Computed values

Formula	Space group	Case	Method	Remark	Result	observed
SrMgSi₂	Pnma, No. 62	-	r2SCAN	-	EFG V_zz (Sr) -2.96 ×10²¹ V/m²; EFG asymmetry parameter η at the Sr site 0.77; Sr quadrupolar coupling constant C_Q (absolute value) 21.8 MHz; highest-frequency Sr NQR line 3.45 MHz; EFG V_zz (Mg) 0.61 ×10²¹ V/m²; EFG asymmetry parameter η at the Mg site 0.94	-
Sc₂MgS	R3̄m, No. 166	-	r2SCAN	-	worst-axis ρ_0λ 18.5 ×10⁻¹⁶ Ω m²	-
Tl3Mg2Br7	Cmmm	-	HSE06	-	calculated energy band gap 3.9 eV	-
YRu₂Zn₂₀	Fd3̄m, No. 227	(111) facet, top layer Y, then 3 Zn	r2SCAN	-	work function φ 3.8 eV	-
Na₄PbO₄	P1̄, No. 2	-	r2SCAN	-	hole effective mass m_h* at 12° to the [111] axis 9.5 m_e; hole effective mass m_h* at 14° to the [11̄0] axis 14 m_e; hole effective mass m_h* at 15° to the [111̄] axis 16 m_e	-
MgMnN₂	R3̄m, No. 166	-	PBEsol+DMFT at 600 K	-	percentage of magnetic-ion-derived states at the poorer edge of the DMFT gap E_g, reported as 0 if E_g is zero or set by a wide band 46 %; average long-lived magnetic moment of the Mn atoms from DMFT 2.94 μB	-
Sc₂Ni₂Ge₃	Cmcm, No. 63	-	r2SCAN	-	K_0 126 GPa	-
Rb2KErCl6	P21/c	-	r²SCAN+rVV10 shifted to the HSE06 gap	4f levels left out	direct absorption edge (α = 1 μm⁻¹) 6.99 eV; calculated E_onset − E_g 0.08 eV; direct absorption edge (α = 10 μm⁻¹) 7.09 eV; direct contribution to the absorption coefficient at 589 nm 0.00 per μm; theoretical maximum power conversion efficiency of a 0.5 μm thick solar cell from direct absorption 0.0 %	-
Y₂FeAuC	P4/mmm, No. 123	-	r2SCAN	-	interband imaginary permittivity ε″ at 0.5 eV 49; interband imaginary permittivity ε″ at 0.75 eV 28; interband imaginary permittivity ε″ at 1 eV 22; interband imaginary permittivity ε″ at 1.25 eV 14; interband imaginary permittivity ε″ at 1.5 eV 9.8; interband imaginary permittivity ε″ at 2 eV 19	-
La₃Zn₂Al	P3̄m1, No. 164	-	r2SCAN	-	La 5d partial density of states at the Fermi level per eV per La atom 1.41; La 4f partial density of states at the Fermi level per eV per La atom 0.15; Zn 3d partial density of states at the Fermi level per eV per Zn atom 0.018; Al 3p partial density of states at the Fermi level per eV per Al atom 0.65	-
Rb₂S₂	Immm, No. 71	-	r²SCAN+rVV10	-	effective mass of electrons 0.70 m_e	-
HfAl₅	Cmmm, No. 65	+2% uniaxial deformation along [001], cell otherwise fixed	PBEsol	-	lowest optical phonon frequency at Γ (imaginary shown as negative) 149.9 cm⁻¹	-
Pb4SSe3	R-3m	-	HSE06	-	calculated minimum vertical band gap 0.791 eV	-
Ag₂IrBr₄F₂	C2/m, No. 12	-	r²SCAN+rVV10	-	calculated SOC-corrected band gap 0.00 eV	-
HoCuO₃	Pbcm, No. 57	-	r²SCAN+U	-	shear modulus 71 GPa; tensile modulus 183 GPa	-
Fr₂AmCl₈	C2/m, No. 12	-	r²SCAN+rVV10	-	energy above hull (E_hull) 36 meV atom⁻¹; ρ 4.23 g/cm^3	-
In2Al2P3Sb	R3m	-	PET-OMat-S (machine-learned potential)	-	formation energy -0.3 eV per atom	-
Mn3Ir	Cmcm	-	r2SCAN	-	Mn-site μ_spin magnitude (incl. SOC) 3.70 μB; Ir-site μ_spin magnitude (incl. SOC) 0.15 μB; total m_s (with SOC) 3.86 μB per formula unit	-
Pt	Fm-3m	+3% uniaxial strain along [001]	PBEsol	-	resistivity–mean free path product in the basal plane 3.491 10⁻¹⁶ Ω m²; c-axis resistivity–mean free path product 3.595 10⁻¹⁶ Ω m²; energy difference ΔE with respect to the unstrained lattice 7.089 meV atom⁻¹; uniaxial stress (tension positive) 5.149 GPa	-
C3H5N9O4	P21/m	-	r²SCAN+rVV10	-	mean atoms-in-molecules (AIM) basin volume for C 4.9 Å3; mean atoms-in-molecules (AIM) basin volume for H 2.1 Å3; mean atoms-in-molecules (AIM) basin volume for O 15.6 Å3; mean atoms-in-molecules (AIM) basin volume for N 11.6 Å3	-
Eu₂SiS₄	P2₁/m, No. 11	-	r2SCAN	-	Eu 5d PDOS per atom integrated over occupied states 1.3; Eu 4f PDOS per atom integrated over occupied states 7.0; occupied Eu 4f band centre relative to the VBM -0.23 eV; Si 3p PDOS per atom integrated over occupied states 2.2; S 3p PDOS per atom integrated over occupied states 4.7; occupied S 3p band centre relative to the VBM -4.43 eV	-
Ca₂Pt₄AuSi₃	P4̄m2, No. 115	-	r2SCAN	-	unscreened Drude plasma energy 4.84 eV; lowest of the three principal unscreened plasma energies 4.00 eV; position of the lowest plasmon resonance 14.80 eV; LSPR quality factor −ε′/ε″ (λ = 633 nm) 0.54; solar absorptance at zero transmittance 37 %; visible light transmittance of a 10 nm film 36 %	-
SrCa₃Pt₂Pd	R3̄m, No. 166	R3̄m ordered phase, 50% dissimilar pairs	PET-OMat-S (machine-learned potential)	-	atomic volume 26 Å^3/atom	-
Gd₂MoO₆	I4₁/acd, No. 142	-	r2SCAN	-	shear modulus 49.2 GPa; tensile modulus 130 GPa; Poisson ratio 0.32; ρ 7.00 g/cm^3; bulk modulus B 119 GPa; A^U 0.41	-
VF₂	Pmmn, No. 59	-	r²SCAN+U+rVV10	-	calculated direct band gap 2.35 eV	-
Ni₃PtO₂(BO₃)₂	C2/m, No. 12	-	r²SCAN+U	-	root-mean-square displacement of Ni along one axis at 0 K 0.038 Å; root-mean-square displacement of Pt along one axis at 0 K 0.024 Å; root-mean-square displacement of B along one axis at 0 K 0.050 Å; root-mean-square displacement of O along one axis at 0 K 0.051 Å	-
Mn₂Ge	P6₃/mmc, No. 194	(112̄0) facet, top layer Mn₂Ge, then Mn₂Ge	r2SCAN	-	outward relaxation of surface Ge atoms relative to the slab center 0.18 Å	-
CuAl2-type FeGe₂	-	-	r2SCAN	-	unit-cell parameter a 5.927 Å; lattice parameter c 4.909 Å; ρ 7.745 g/cm^3; average nearest-neighbor distance ⟨d_NN⟩ 2.523 Å; minimum first-shell distance around Fe 2.455 Å; largest Fe–ligand distance in the first coordination shell 2.557 Å	a = 5.899 Å (CuAl2 type), density = 7.7 g/cm³ (tetragonal)
ZnAl₂O₄ spinel	Fd3̄m, No. 227	uniaxial strain ∥ [110]: +1%	HSE06	-	calculated energy band gap 5.9 eV	-
Ag₂Sc₂SnS₆	C2/m, No. 12	-	r2SCAN	-	energy above hull (E_hull) 34 meV atom⁻¹; atomization energy per atom 4.31 eV per atom; ρ 4.35 g/cm^3; DFT+SOC formation energy -1.144 eV per atom	-
BaV₃O₈	P1̄, No. 2	-	r²SCAN+U	-	root-mean-square displacement of Ba along one axis at 298 K 0.124 Å; root-mean-square displacement of V along one axis at 298 K 0.085 Å; root-mean-square displacement of O along one axis at 298 K 0.108 Å	-
ScIr₆Ga₅	Cmmm, No. 65	-	r2SCAN	-	EFG V_zz (Sc) 0.09 ×10²¹ V/m²; EFG asymmetry parameter η at the Sc site 0.87; Sc quadrupolar coupling constant C_Q (absolute value) 0.495 MHz; highest-frequency Sc NQR line 0.097 MHz	-